Calculated properties

CsCm2Ti2NbO10 in Cm, monoclinic by r2SCAN -> sizes of spin moments (with spin-orbit coupling, Cm) 6.28 μB